Simulation summary

compound, space group, functional, remark, result
hexagonal Pt2Si, -, r²SCAN + SOC, "The undoped crystal's own electrons and holes change the coefficient by 10 μV/K or more up to 10²¹ per cm³ at 300 K, up to 10²¹ at 600 K and up to 10²¹ at 900 K, and the second set's often at heavier doping and lower temperature too. Those values hang on the overlap, and on giving electrons and holes the same relaxation time. HSE06 gives these bands no gap", intrinsic Seebeck coefficient along the a axis at room temperature 5 μV/K; intrinsic Seebeck coefficient along the a axis at 600 K 9 μV/K; intrinsic Seebeck coefficient along the a axis at 900 K 12 μV/K; Seebeck coefficient S_c of the undoped material at room temperature 10 μV/K; Seebeck coefficient S_c of the undoped material at 600 K 21 μV/K; Seebeck coefficient S_c of the undoped material at 900 K 29 μV/K
W2Se3S, "P-6m2, hexagonal", r²SCAN + SOC, "The undoped crystal's own electrons and holes change the coefficient by 10 μV/K or more up to 10¹⁸ per cm³ at 600 K and up to 10¹⁹ at 900 K, and the second set's often at heavier doping and lower temperature too. Those values, of which some even have their sign reversed, hang on the gap, and on giving electrons and holes the same relaxation time. r2SCAN usually makes a gap too narrow. HSE06 gives these bands a gap of 0.77 eV", intrinsic Seebeck coefficient along the a axis at room temperature -282 μV/K; intrinsic Seebeck coefficient along the a axis at 600 K -132 μV/K; intrinsic Seebeck coefficient along the a axis at 900 K -88 μV/K
Sr2CaP2, "Cmc2_1, orthorhombic", r²SCAN + SOC, -, intrinsic Seebeck coefficient at 900 K -458 μV/K
PtTi3S8, "R-3m, rhombohedral", r²SCAN + SOC, "The undoped crystal's own electrons and holes change the coefficient by 10 μV/K or more up to 10¹⁹ per cm³ at 600 K and up to 10²⁰ at 900 K, and the second set's often at heavier doping and lower temperature too. Those values hang on the gap, and on giving electrons and holes the same relaxation time. r2SCAN usually makes a gap too narrow. HSE06 gives these bands a gap of 0.74 eV", intrinsic Seebeck coefficient at room temperature 140 μV/K; intrinsic Seebeck coefficient at 600 K 90 μV/K; intrinsic Seebeck coefficient at 900 K 64 μV/K
LaIrO3, "Pnma, orthorhombic", r²SCAN + SOC, "The undoped crystal's own electrons and holes change the coefficient by 10 μV/K or more up to 10¹⁹ per cm³ at 900 K, and the second set's often at heavier doping and lower temperature too. Those values hang on the gap, and on giving electrons and holes the same relaxation time. r2SCAN usually makes a gap too narrow. HSE06 gives these bands a gap of 2.16 eV", intrinsic Seebeck coefficient along the a axis at 600 K -497 μV/K; intrinsic Seebeck coefficient along the a axis at 900 K -407 μV/K; undoped b-axis Seebeck coefficient at 600 K 772 μV/K; undoped b-axis Seebeck coefficient at 900 K 442 μV/K; Seebeck coefficient S_c of the undoped material at 600 K -442 μV/K; Seebeck coefficient S_c of the undoped material at 900 K -406 μV/K
Mo2TeSe2S, "P3m1, trigonal", HSE06 + SOC, -, intrinsic Seebeck coefficient at 600 K 16 μV/K; intrinsic Seebeck coefficient at 900 K 8 μV/K
MgGeSe2, "P-3m1, trigonal", r²SCAN + SOC, "The undoped crystal's own electrons and holes change the coefficient by 10 μV/K or more up to 10¹⁸ per cm³ at 900 K, and the second set's often at heavier doping and lower temperature too. Those values hang on the gap, and on giving electrons and holes the same relaxation time. r2SCAN usually makes a gap too narrow. HSE06 gives these bands a gap of 1.33 eV", intrinsic Seebeck coefficient at 600 K -454 μV/K; intrinsic Seebeck coefficient at 900 K -300 μV/K
BaSn3Te4, "Cmmm, orthorhombic", HSE06 + SOC, -, intrinsic Seebeck coefficient at room temperature 84 μV/K; intrinsic Seebeck coefficient at 600 K 21 μV/K; intrinsic Seebeck coefficient at 900 K -66 μV/K
BaMgSi, Pnma, HSE06 + SOC, -, intrinsic Seebeck coefficient along the a axis at room temperature 244 μV/K; intrinsic Seebeck coefficient along the a axis at 600 K 144 μV/K; intrinsic Seebeck coefficient along the a axis at 900 K 98 μV/K; undoped b-axis Seebeck coefficient at 600 K -78 μV/K; undoped b-axis Seebeck coefficient at 900 K -76 μV/K
Ca3AsBr3, "Pm-3m, cubic", r²SCAN + SOC, -, intrinsic Seebeck coefficient at 900 K -185 μV/K
β-NaFeO2-type CdGeN2, -, r²SCAN + SOC, -, intrinsic Seebeck coefficient along the a axis at 900 K -667 μV/K; undoped b-axis Seebeck coefficient at 900 K -713 μV/K; Seebeck coefficient S_c of the undoped material at 900 K -591 μV/K
Hg2CdTe3, "Cc, monoclinic", r²SCAN + SOC, "The undoped crystal's own electrons and holes change the coefficient by 10 μV/K or more up to 10¹⁹ per cm³ at 300 K, up to 10¹⁹ at 600 K and up to 10²⁰ at 900 K, and the second set's often at heavier doping and lower temperature too. Those values, of which some even have their sign reversed, hang on the gap, and on giving electrons and holes the same relaxation time. r2SCAN can close a real gap. HSE06 gives these bands a gap of 0.18 eV", undoped Seebeck coefficient along the third-best conducting direction at room temperature -67 μV/K; undoped Seebeck coefficient along the third-best conducting direction at 600 K -64 μV/K; undoped Seebeck coefficient along the third-best conducting direction at 900 K -58 μV/K
Ca6Ge2NF, "Fm-3m, cubic", HSE06 + SOC, -, intrinsic Seebeck coefficient at 600 K 4 μV/K; intrinsic Seebeck coefficient at 900 K 21 μV/K
Nb2C, P-3m1, r²SCAN + SOC, "The undoped crystal's own electrons and holes change the coefficient by 10 μV/K or more up to 10²¹ per cm³ at 300 K, up to 10²¹ at 600 K and up to 10²¹ at 900 K, and the second set's often at heavier doping and lower temperature too. Those values, of which some even have their sign reversed, hang on the overlap, and on giving electrons and holes the same relaxation time. r2SCAN can close a real gap. HSE06 gives these bands no gap", intrinsic Seebeck coefficient along the a axis at room temperature -25 μV/K; intrinsic Seebeck coefficient along the a axis at 600 K -38 μV/K; intrinsic Seebeck coefficient along the a axis at 900 K -40 μV/K; Seebeck coefficient S_c of the undoped material at room temperature -23 μV/K; Seebeck coefficient S_c of the undoped material at 600 K -37 μV/K; Seebeck coefficient S_c of the undoped material at 900 K -44 μV/K
Ag3BiCd2O6, C2/m, HSE06 + SOC, -, "S (undoped, highest-σ direction, 600 K) -396 μV/K; S (undoped, highest-σ direction, 900 K) -276 μV/K; zero-doping Seebeck coefficient at 600 K in the second most conductive principal direction -331 μV/K; zero-doping Seebeck coefficient at 900 K in the second most conductive principal direction -211 μV/K; undoped Seebeck coefficient along the third-best conducting direction at 600 K -326 μV/K; undoped Seebeck coefficient along the third-best conducting direction at 900 K -192 μV/K"
BaTiSe3, P63/mmc, r²SCAN + SOC, "The undoped crystal's own electrons and holes change the coefficient by 10 μV/K or more up to 10²¹ per cm³ at 300 K, up to 10²¹ at 600 K and up to 10²¹ at 900 K, and the second set's often at heavier doping and lower temperature too. Those values, of which some even have their sign reversed, hang on the overlap, and on giving electrons and holes the same relaxation time. r2SCAN can close a real gap. HSE06 gives these bands no gap", intrinsic Seebeck coefficient along the a axis at room temperature 44 μV/K; intrinsic Seebeck coefficient along the a axis at 600 K 98 μV/K; intrinsic Seebeck coefficient along the a axis at 900 K 134 μV/K; Seebeck coefficient S_c of the undoped material at room temperature -68 μV/K; Seebeck coefficient S_c of the undoped material at 600 K -75 μV/K; Seebeck coefficient S_c of the undoped material at 900 K -56 μV/K
CuPt2S4, "P2/m, monoclinic", HSE06 + SOC, -, intrinsic Seebeck coefficient at 600 K -72 μV/K; intrinsic Seebeck coefficient at 900 K -25 μV/K
LaOSe, "Cmce, orthorhombic", HSE06 + SOC, -, intrinsic Seebeck coefficient at 900 K -127 μV/K
BaPd, "Cmcm, orthorhombic", r²SCAN + SOC, "The undoped crystal's own electrons and holes change the coefficient by 10 μV/K or more up to 10²⁰ per cm³ at 300 K, up to 10²¹ at 600 K and up to 10²¹ at 900 K, and the second set's often at heavier doping and lower temperature too. Those values hang on the overlap, and on giving electrons and holes the same relaxation time", intrinsic Seebeck coefficient at room temperature 28 μV/K; intrinsic Seebeck coefficient at 600 K 21 μV/K; intrinsic Seebeck coefficient at 900 K 6 μV/K
BiCuO2, "P2_1/m, monoclinic", HSE06 + SOC, -, "S (undoped, highest-σ direction, 900 K) -827 μV/K; zero-doping Seebeck coefficient at 900 K in the second most conductive principal direction -377 μV/K; undoped Seebeck coefficient along the third-best conducting direction at 900 K -637 μV/K"
BaSr2As4, "Fdd2, orthorhombic", HSE06 + SOC, -, intrinsic Seebeck coefficient at 600 K -536 μV/K; intrinsic Seebeck coefficient at 900 K -399 μV/K
tetragonal Ru2Si3, -, HSE06 + SOC, -, intrinsic Seebeck coefficient at 600 K 430 μV/K; intrinsic Seebeck coefficient at 900 K 272 μV/K
Ag5VS4F2, Amm2, r²SCAN + SOC, "The undoped crystal's own electrons and holes change the coefficient by 10 μV/K or more up to 10¹⁹ per cm³ at 600 K and up to 10²⁰ at 900 K, and the second set's often at heavier doping and lower temperature too. Those values hang on the gap, and on giving electrons and holes the same relaxation time. r2SCAN usually makes a gap too narrow. HSE06 gives these bands a gap of 1.10 eV", intrinsic Seebeck coefficient at room temperature 78 μV/K; intrinsic Seebeck coefficient at 600 K 40 μV/K; intrinsic Seebeck coefficient at 900 K 21 μV/K
RuMo2Se4, "P-1, triclinic", r²SCAN + SOC, "The undoped crystal's own electrons and holes change the coefficient by 10 μV/K or more up to 10¹⁸ per cm³ at 600 K and up to 10¹⁹ at 900 K, and the second set's often at heavier doping and lower temperature too. Those values, of which some even have their sign reversed, hang on the gap, and on giving electrons and holes the same relaxation time. r2SCAN usually makes a gap too narrow. HSE06 gives these bands a gap of 0.85 eV", "S (undoped, highest-σ direction, 300 K) -204 μV/K; S (undoped, highest-σ direction, 600 K) -109 μV/K; S (undoped, highest-σ direction, 900 K) -85 μV/K; zero-doping Seebeck coefficient at room temperature in the second most conductive principal direction 40 μV/K; zero-doping Seebeck coefficient at 600 K in the second most conductive principal direction 17 μV/K; zero-doping Seebeck coefficient at 900 K in the second most conductive principal direction 3 μV/K"